NaCl3 (Pnma, no. 62), n-type carriers by r²SCAN + spin-orbit coupling => thermoelectric power (TEP) at 600 K with doping of 1e+18 per cubic centimetre -797 μV/K, thermoelectric power (TEP) at 600 K with doping of 1e+19 per cubic centimetre -599 μV/K, thermoelectric power (TEP) at 600 K with doping of 1e+20 per cubic centimetre -401 μV/K, thermoelectric power (TEP) at 600 K with doping of 1e+21 per cubic centimetre -202 μV/K
WTaAgO6 (R3, no. 146), n-type carriers by HSE06 + spin-orbit coupling => thermoelectric power (TEP) at 600 K with doping of 1e+18 per cubic centimetre -726 μV/K, thermoelectric power (TEP) at 600 K with doping of 1e+19 per cubic centimetre -528 μV/K, thermoelectric power (TEP) at 600 K with doping of 1e+20 per cubic centimetre -334 μV/K, thermoelectric power (TEP) at 600 K with doping of 1e+21 per cubic centimetre -152 μV/K
SnAgSc (P-62m, no. 189), n-type carriers by HSE06 + spin-orbit coupling => thermoelectric power (TEP) at 600 K with doping of 1e+18 per cubic centimetre -15 μV/K, thermoelectric power (TEP) at 600 K with doping of 1e+19 per cubic centimetre -15 μV/K, thermoelectric power (TEP) at 600 K with doping of 1e+20 per cubic centimetre -16 μV/K, thermoelectric power (TEP) at 600 K with doping of 1e+21 per cubic centimetre -13 μV/K
W2HfO8 (P-3m1, no. 164), n-type carriers by r²SCAN + spin-orbit coupling => thermoelectric power (TEP) at 600 K with doping of 1e+18 per cubic centimetre -615 μV/K, thermoelectric power (TEP) at 600 K with doping of 1e+19 per cubic centimetre -418 μV/K, thermoelectric power (TEP) at 600 K with doping of 1e+20 per cubic centimetre -230 μV/K, thermoelectric power (TEP) at 600 K with doping of 1e+21 per cubic centimetre -90 μV/K
Hf2ON2 (I4/mmm, no. 139), holes by r²SCAN + spin-orbit coupling => thermoelectric power (TEP) at 600 K with doping of 1e+18 per cubic centimetre 742 μV/K, thermoelectric power (TEP) at 600 K with doping of 1e+19 per cubic centimetre 543 μV/K, thermoelectric power (TEP) at 600 K with doping of 1e+20 per cubic centimetre 345 μV/K, thermoelectric power (TEP) at 600 K with doping of 1e+21 per cubic centimetre 150 μV/K
LaGeS3 (P21/c, no. 14), n-type carriers by r²SCAN + spin-orbit coupling => thermoelectric power (TEP) at 600 K with doping of 1e+18 per cubic centimetre -686 μV/K, thermoelectric power (TEP) at 600 K with doping of 1e+19 per cubic centimetre -488 μV/K, thermoelectric power (TEP) at 600 K with doping of 1e+20 per cubic centimetre -294 μV/K, thermoelectric power (TEP) at 600 K with doping of 1e+21 per cubic centimetre -120 μV/K
HgGeSe (C2/m, no. 12), n-type carriers by r²SCAN + spin-orbit coupling (remark: The undoped crystal's own electrons and holes change the coefficient by 10 μV/K or more up to 10²¹ per cm³ at 300 K, up to 10²¹ at 600 K and up to 10²¹ at 900 K, and the second set's often at heavier doping and lower temperature too. Those values hang on the overlap, and on giving electrons and holes the same relaxation time. r2SCAN can close a real gap. HSE06 gives these bands no gap) => thermoelectric power (TEP) at 600 K with doping of 1e+18 per cubic centimetre -31 μV/K, thermoelectric power (TEP) at 600 K with doping of 1e+19 per cubic centimetre -32 μV/K, thermoelectric power (TEP) at 600 K with doping of 1e+20 per cubic centimetre -35 μV/K, thermoelectric power (TEP) at 600 K with doping of 1e+21 per cubic centimetre -38 μV/K
Ba2MgO3 (C2/c), holes by HSE06 + spin-orbit coupling => thermoelectric power (TEP) at 600 K with doping of 1e+18 per cubic centimetre 791 μV/K, thermoelectric power (TEP) at 600 K with doping of 1e+19 per cubic centimetre 593 μV/K, thermoelectric power (TEP) at 600 K with doping of 1e+20 per cubic centimetre 395 μV/K, thermoelectric power (TEP) at 600 K with doping of 1e+21 per cubic centimetre 206 μV/K
KLaGeS4 (P21), holes by HSE06 + spin-orbit coupling => thermoelectric power (TEP) at 600 K with doping of 1e+18 per cubic centimetre 636 μV/K, thermoelectric power (TEP) at 600 K with doping of 1e+19 per cubic centimetre 438 μV/K, thermoelectric power (TEP) at 600 K with doping of 1e+20 per cubic centimetre 242 μV/K, thermoelectric power (TEP) at 600 K with doping of 1e+21 per cubic centimetre 58 μV/K
MoO3 (Pc), electrons by HSE06 + spin-orbit coupling => thermoelectric power (TEP) at 600 K with doping of 1e+18 per cubic centimetre -731 μV/K, thermoelectric power (TEP) at 600 K with doping of 1e+19 per cubic centimetre -532 μV/K, thermoelectric power (TEP) at 600 K with doping of 1e+20 per cubic centimetre -336 μV/K, thermoelectric power (TEP) at 600 K with doping of 1e+21 per cubic centimetre -156 μV/K
Ru3Hf2Sb2 (R3m, no. 160), n-type carriers by r²SCAN + spin-orbit coupling (remark: The undoped crystal's own electrons and holes change the coefficient by 10 μV/K or more up to 10¹⁹ per cm³ at 600 K and up to 10²⁰ at 900 K, and the second set's often at heavier doping and lower temperature too. Those values, of which some even have their sign reversed, hang on the gap, and on giving electrons and holes the same relaxation time. HSE06 gives these bands a gap of 1.05 eV) => thermoelectric power (TEP) at 600 K with doping of 1e+18 per cubic centimetre 79 μV/K, thermoelectric power (TEP) at 600 K with doping of 1e+19 per cubic centimetre -633 μV/K, thermoelectric power (TEP) at 600 K with doping of 1e+20 per cubic centimetre -468 μV/K, thermoelectric power (TEP) at 600 K with doping of 1e+21 per cubic centimetre -271 μV/K
ZrGeF6 (P2/c), holes by HSE06 + spin-orbit coupling => thermoelectric power (TEP) at 600 K with doping of 1e+18 per cubic centimetre 741 μV/K, thermoelectric power (TEP) at 600 K with doping of 1e+19 per cubic centimetre 543 μV/K, thermoelectric power (TEP) at 600 K with doping of 1e+20 per cubic centimetre 346 μV/K, thermoelectric power (TEP) at 600 K with doping of 1e+21 per cubic centimetre 163 μV/K
KHCO3 (P21/c), electrons by HSE06 + spin-orbit coupling => thermoelectric power (TEP) at 600 K with doping of 1e+18 per cubic centimetre -563 μV/K, thermoelectric power (TEP) at 600 K with doping of 1e+19 per cubic centimetre -366 μV/K, thermoelectric power (TEP) at 600 K with doping of 1e+20 per cubic centimetre -178 μV/K, thermoelectric power (TEP) at 600 K with doping of 1e+21 per cubic centimetre -53 μV/K
Ta2O5 (Cm, no. 8), n-type carriers by r²SCAN + spin-orbit coupling => thermoelectric power (TEP) at 600 K with doping of 1e+18 per cubic centimetre -736 μV/K, thermoelectric power (TEP) at 600 K with doping of 1e+19 per cubic centimetre -537 μV/K, thermoelectric power (TEP) at 600 K with doping of 1e+20 per cubic centimetre -340 μV/K, thermoelectric power (TEP) at 600 K with doping of 1e+21 per cubic centimetre -146 μV/K
GaBaSbO5 (C2/c, no. 15), holes by HSE06 + spin-orbit coupling => thermoelectric power (TEP) at 600 K with doping of 1e+18 per cubic centimetre 773 μV/K, thermoelectric power (TEP) at 600 K with doping of 1e+19 per cubic centimetre 574 μV/K, thermoelectric power (TEP) at 600 K with doping of 1e+20 per cubic centimetre 376 μV/K, thermoelectric power (TEP) at 600 K with doping of 1e+21 per cubic centimetre 179 μV/K
Mg4Se3S (R3m, no. 160), n-type carriers by HSE06 + spin-orbit coupling => thermoelectric power (TEP) at 600 K with doping of 1e+18 per cubic centimetre -392 μV/K, thermoelectric power (TEP) at 600 K with doping of 1e+19 per cubic centimetre -203 μV/K, thermoelectric power (TEP) at 600 K with doping of 1e+20 per cubic centimetre -68 μV/K
GaInZnTeS3 (P1, no. 1), n-type carriers by HSE06 + spin-orbit coupling => thermoelectric power (TEP) at 600 K with doping of 1e+18 per cubic centimetre -395 μV/K, thermoelectric power (TEP) at 600 K with doping of 1e+19 per cubic centimetre -207 μV/K, thermoelectric power (TEP) at 600 K with doping of 1e+20 per cubic centimetre -84 μV/K
MgCaSrP2 (Cmc21, no. 36), n-type carriers by r²SCAN + spin-orbit coupling => thermoelectric power (TEP) at 600 K with doping of 1e+18 per cubic centimetre -494 μV/K, thermoelectric power (TEP) at 600 K with doping of 1e+19 per cubic centimetre -298 μV/K, thermoelectric power (TEP) at 600 K with doping of 1e+20 per cubic centimetre -127 μV/K, thermoelectric power (TEP) at 600 K with doping of 1e+21 per cubic centimetre -54 μV/K
CoSb2 (Pnnm, no. 58), n-type carriers by HSE06 + spin-orbit coupling => thermoelectric power (TEP) at 600 K with doping of 1e+18 per cubic centimetre 0 μV/K, thermoelectric power (TEP) at 600 K with doping of 1e+19 per cubic centimetre 0 μV/K, thermoelectric power (TEP) at 600 K with doping of 1e+20 per cubic centimetre 0 μV/K, thermoelectric power (TEP) at 600 K with doping of 1e+21 per cubic centimetre -2 μV/K
La3Si2O8Cl (C2/c, no. 15), n-type carriers by r²SCAN + spin-orbit coupling (remark: The electrons are so heavy that they may hop rather than move in bands, which the calculation assumes) => thermoelectric power (TEP) at 600 K with doping of 1e+18 per cubic centimetre -841 μV/K, thermoelectric power (TEP) at 600 K with doping of 1e+19 per cubic centimetre -643 μV/K, thermoelectric power (TEP) at 600 K with doping of 1e+20 per cubic centimetre -444 μV/K, thermoelectric power (TEP) at 600 K with doping of 1e+21 per cubic centimetre -244 μV/K
Na2Sn(OH)6 (R-3), holes by HSE06 + spin-orbit coupling (remark: The holes are so heavy that they may hop rather than move in bands, which the calculation assumes) => thermoelectric power (TEP) at 600 K with doping of 1e+18 per cubic centimetre 836 μV/K, thermoelectric power (TEP) at 600 K with doping of 1e+19 per cubic centimetre 638 μV/K, thermoelectric power (TEP) at 600 K with doping of 1e+20 per cubic centimetre 439 μV/K, thermoelectric power (TEP) at 600 K with doping of 1e+21 per cubic centimetre 239 μV/K
Ca2AgTaO6 (P21/m), electrons by HSE06 + spin-orbit coupling => thermoelectric power (TEP) at 600 K with doping of 1e+18 per cubic centimetre -660 μV/K, thermoelectric power (TEP) at 600 K with doping of 1e+19 per cubic centimetre -463 μV/K, thermoelectric power (TEP) at 600 K with doping of 1e+20 per cubic centimetre -270 μV/K, thermoelectric power (TEP) at 600 K with doping of 1e+21 per cubic centimetre -110 μV/K
MgCs2H4 (I4/mmm, no. 139), n-type carriers by r²SCAN + spin-orbit coupling => thermoelectric power (TEP) at 600 K with doping of 1e+18 per cubic centimetre -622 μV/K, thermoelectric power (TEP) at 600 K with doping of 1e+19 per cubic centimetre -424 μV/K, thermoelectric power (TEP) at 600 K with doping of 1e+20 per cubic centimetre -237 μV/K, thermoelectric power (TEP) at 600 K with doping of 1e+21 per cubic centimetre -99 μV/K
SnAu2K2S4 (P-1, no. 2), n-type carriers by r²SCAN + spin-orbit coupling => thermoelectric power (TEP) at 600 K with doping of 1e+18 per cubic centimetre -505 μV/K, thermoelectric power (TEP) at 600 K with doping of 1e+19 per cubic centimetre -310 μV/K, thermoelectric power (TEP) at 600 K with doping of 1e+20 per cubic centimetre -138 μV/K, thermoelectric power (TEP) at 600 K with doping of 1e+21 per cubic centimetre -70 μV/K
GeSbTe3 (R-3, no. 148), holes by HSE06 + spin-orbit coupling => thermoelectric power (TEP) at 600 K with doping of 1e+18 per cubic centimetre 240 μV/K, thermoelectric power (TEP) at 600 K with doping of 1e+19 per cubic centimetre 373 μV/K, thermoelectric power (TEP) at 600 K with doping of 1e+20 per cubic centimetre 192 μV/K, thermoelectric power (TEP) at 600 K with doping of 1e+21 per cubic centimetre 51 μV/K
SrCaAs2 (P-62m), holes by r²SCAN + spin-orbit coupling (remark: The undoped crystal's own electrons and holes change the coefficient by 10 μV/K or more up to 10¹⁸ per cm³ at 300 K, up to 10¹⁹ at 600 K and up to 10²⁰ at 900 K, and the second set's often at heavier doping and lower temperature too. Those values, of which some even have their sign reversed, hang on the gap, and on giving electrons and holes the same relaxation time. r2SCAN usually makes a gap too narrow. HSE06 gives these bands a gap of 0.57 eV) => thermoelectric power (TEP) at 600 K with doping of 1e+18 per cubic centimetre -195 μV/K, thermoelectric power (TEP) at 600 K with doping of 1e+19 per cubic centimetre 38 μV/K, thermoelectric power (TEP) at 600 K with doping of 1e+20 per cubic centimetre 155 μV/K, thermoelectric power (TEP) at 600 K with doping of 1e+21 per cubic centimetre 59 μV/K
In2Mg3F8 (C2/m, no. 12), holes by HSE06 + spin-orbit coupling => thermoelectric power (TEP) at 600 K with doping of 1e+18 per cubic centimetre 658 μV/K, thermoelectric power (TEP) at 600 K with doping of 1e+19 per cubic centimetre 460 μV/K, thermoelectric power (TEP) at 600 K with doping of 1e+20 per cubic centimetre 264 μV/K, thermoelectric power (TEP) at 600 K with doping of 1e+21 per cubic centimetre 88 μV/K
SnIn2S (I-42d, no. 122), n-type carriers by HSE06 + spin-orbit coupling => thermoelectric power (TEP) at 600 K with doping of 1e+18 per cubic centimetre -156 μV/K, thermoelectric power (TEP) at 600 K with doping of 1e+19 per cubic centimetre -77 μV/K
ScAgSrSe3 (P21/m, no. 11), n-type carriers by r²SCAN + spin-orbit coupling (remark: The undoped crystal's own electrons and holes change the coefficient by 10 μV/K or more up to 10¹⁸ per cm³ at 900 K, and the second set's often at heavier doping and lower temperature too. Those values hang on the gap, and on giving electrons and holes the same relaxation time. r2SCAN usually makes a gap too narrow. HSE06 gives these bands a gap of 1.40 eV) => thermoelectric power (TEP) at 600 K with doping of 1e+18 per cubic centimetre -544 μV/K, thermoelectric power (TEP) at 600 K with doping of 1e+19 per cubic centimetre -347 μV/K, thermoelectric power (TEP) at 600 K with doping of 1e+20 per cubic centimetre -162 μV/K, thermoelectric power (TEP) at 600 K with doping of 1e+21 per cubic centimetre -41 μV/K
Pb2K2Ge2O7 (P-3, no. 147), holes by HSE06 + spin-orbit coupling => thermoelectric power (TEP) at 600 K with doping of 1e+18 per cubic centimetre 744 μV/K, thermoelectric power (TEP) at 600 K with doping of 1e+19 per cubic centimetre 545 μV/K, thermoelectric power (TEP) at 600 K with doping of 1e+20 per cubic centimetre 347 μV/K, thermoelectric power (TEP) at 600 K with doping of 1e+21 per cubic centimetre 151 μV/K
Na4P2S6 (C2/m, no. 12), holes by HSE06 + spin-orbit coupling => thermoelectric power (TEP) at 600 K with doping of 1e+18 per cubic centimetre 701 μV/K, thermoelectric power (TEP) at 600 K with doping of 1e+19 per cubic centimetre 503 μV/K, thermoelectric power (TEP) at 600 K with doping of 1e+20 per cubic centimetre 306 μV/K, thermoelectric power (TEP) at 600 K with doping of 1e+21 per cubic centimetre 120 μV/K
Al2Zn3Te6 (R3, no. 146), holes by r²SCAN + spin-orbit coupling => thermoelectric power (TEP) at 600 K with doping of 1e+18 per cubic centimetre 605 μV/K, thermoelectric power (TEP) at 600 K with doping of 1e+19 per cubic centimetre 407 μV/K, thermoelectric power (TEP) at 600 K with doping of 1e+20 per cubic centimetre 215 μV/K, thermoelectric power (TEP) at 600 K with doping of 1e+21 per cubic centimetre 66 μV/K